Q: What does the Boltzmann equation for a metal (on r2SCAN's electron-phonon coupling, with PBEsol's spin-orbit correction) give for scandium hafnium nitride (ScHf2N3) (space group P-3m1, trigonal)?
A: The electronic mean free path ℓ at T = 300 K from r²SCAN, with any spin–orbit coupling correction included is 6.7 nm, the intrinsic (phonon-limited) resistivity ρ_e-ph at T = 300 K (r²SCAN plus SOC correction, if any) is 15.07 μΩ·cm, the r2SCAN resistivity of a square wire of width 8 nm at 300 K, including any spin-orbit correction is 24.9 μΩ·cm, the electron transport relaxation time τ_tr at 300 K (Drude model, r2SCAN, incl. any SOC correction) is 6.5 fs, the r2SCAN electrical resistivity anisotropy ratio (max/min, including any SOC correction) is 1.14 and the ρ_ph(300 K) along the best-conducting direction (r2SCAN, SOC-corrected where applicable) is 14.46 μΩ·cm.

Q: What does the Boltzmann equation for a metal (on r2SCAN's electron-phonon coupling, with PBEsol's spin-orbit correction) give for ordered Hf0.25Zr0.75N (space group R-3m, rhombohedral)?
A: The electronic mean free path ℓ at T = 300 K from r²SCAN, with any spin–orbit coupling correction included is 4.6 nm, the intrinsic (phonon-limited) resistivity ρ_e-ph at T = 300 K (r²SCAN plus SOC correction, if any) is 17.46 μΩ·cm, the r2SCAN resistivity of a square wire of width 8 nm at 300 K, including any spin-orbit correction is 25.6 μΩ·cm, the electron transport relaxation time τ_tr at 300 K (Drude model, r2SCAN, incl. any SOC correction) is 4.4 fs, the r2SCAN electrical resistivity anisotropy ratio (max/min, including any SOC correction) is 1.14 and the ρ_ph(300 K) along the best-conducting direction (r2SCAN, SOC-corrected where applicable) is 16.77 μΩ·cm.